Simulation summary

When Ba2CaSnTe4 (space group P2/m) is calculated with r2SCAN, the unit cell volume (Z = 1) is 305.4 Å³.